DFT results

| Compound | Theory | Remark | Ec(film) - Ec(substrate) [eV] | measured |
|---|---|---|---|---|
| F-43m InP(100)/F-43m InAs(100) heterojunction, fit 4 | r2SCAN+rVV10 with dielectric-dependent hybrid r2SCAN band edges | this method missed its lab check | 0.84 | the interface of InP with InAs: conduction band offset = 0.5 eV (InP's edge is the higher) |
| I-42d CdSnAs2(100)/I4/m Ga2Te5(121) heterojunction | r2SCAN+rVV10 with HSE06 band edges | - | -0.76 | - |
| F-43m CdS(110) on Fd-3m Ge(110) | r2SCAN+rVV10 with dielectric-dependent hybrid r2SCAN band edges | this method missed its lab check | -0.17 | the interface of Ge with CdS: conduction band offset = 0 eV (in size, amorphous Ge on cleaved CdS, photoemission) |
| F-43m AlAs(110)/F-43m CdS(110) heterojunction | r2SCAN+rVV10 | this method missed its lab check | 0.95 | - |